Computed values

HSE06 hybrid DFT predicts that P2O3 [P21/c] has a calculated smallest valence-to-conduction band separation at the same k-point of 4.41 eV. HSE06 hybrid DFT predicts that Tl2PuS3 [P21/m] has a calculated smallest valence-to-conduction band separation at the same k-point of 1.03 eV.